Computed values

triclinic Ag₂CuO₄ (P1̄, triclinic) | r2SCAN+U | shear modulus 24 GPa | Young's modulus 66 GPa
orthorhombic CdCs₂Se₈Sn₃ (P2₁2₁2₁, orthorhombic), Sn antisite on the Cd site | hybrid DFT (HSE06) (remark: further charges may be stable) | transition level above valence band (+2/0) 1.35 eV | transition level below conduction band (+2/0) 0.66 eV
half-Heusler AuPbY | r2SCAN + spin-orbit coupling (remark: The undoped crystal's own electrons and holes change the coefficient by 10 μV/K or more up to 10²⁰ per cm³ at 300 K, up to 10²⁰ at 600 K and up to 10²⁰ at 900 K, and the second set's often at heavier doping and lower temperature too. Those values, of which some even have their sign reversed, hang on the overlap, and on giving electrons and holes the same relaxation time. r2SCAN can close a real gap. HSE06 gives these bands no gap) | undoped Seebeck coefficient (300 K) -28 μV/K | undoped Seebeck coefficient (600 K) -38 μV/K | undoped Seebeck coefficient (900 K) -49 μV/K
Chevrel-phase Mo₃Te₄ (011̄2) on top of bcc V (110) | r2SCAN+rVV10 | work of separation 2.15 J/m² | shortest distance across 2.52 Å | contact potential 0.324 eV
monoclinic Br₆TlW (C2/c, monoclinic) | r2SCAN+U+rVV10 | Curie Weiss temperature 6.7 K
orthorhombic Hf₅Si₃ (Pnma, orthorhombic) | DFT (r2SCAN) | density 10.86 g/cm³ | energy above competing phases 87 meV/atom | cohesive energy 6.46 eV/atom | states at Fermi level 0.40 per eV per atom; vs observed: Hf5Si3 (D8_8 hexagonal, P63/mcm): density = 10.8 g/cm³ (calculated from lattice constants)
monoclinic CaLa₅Y₆(001) (C2/m, monoclinic), outermost layer half a layer of CaLa₂, subsurface 3 Y | DFT (r2SCAN) | outer atoms move out from slab middle (Ca) 0.02 Å | outer atoms move out from slab middle (La) -0.17 Å
wurtzite aluminum nitride, Al-site Ag | r2SCAN with HSE06 band edges | zero phonon line (electron capture at charge -1) 2.83 eV | relaxation energy (electron capture at charge -1) 0.61 eV | mean phonon energy (electron capture at charge -1) 77 meV | lower bound on the Huang Rhys factor (electron capture at charge -1) 8.0 | emission peak if radiative (electron capture at charge -1) 2.22 eV
hexagonal Al₂CrHf₆ (P6̄2m, hexagonal) | DFT (r2SCAN) | sizes of spin moments (with spin-orbit coupling, Cr) 2.54 μB
hexagonal AlSiTi (P6̄2m, hexagonal) | hybrid DFT (HSE06) (remark: doubtful: it includes the strain energy of another functional's geometry) | formation energy -0.44 eV/atom
hexagonal CuGe₂La₂Rh (P6̄m2, hexagonal) | DFT (r2SCAN) (remark: metallic, and in good metals electrons carry most of the heat) | bulk over shear modulus 3.40 | longitudinal sound speed 4.17 km/s | transverse sound speed 1.91 km/s | mean sound speed 2.16 km/s | Debye temperature 228 K | minimum lattice thermal conductivity 0.56 W/(m K)
Ga₀.₈₇₅Al₀.₁₂₅As/Ga₀.₀₆₂₅Al₀.₉₃₇₅As heterojunction (substrate: GaAs(001)) | HSE06 + spin-orbit coupling | electron barrier from the first layer into the second 0.055 eV | hole barrier from the first layer into the second 0.474 eV | calculated first layer's gap 1.439 eV | calculated second layer's gap 1.968 eV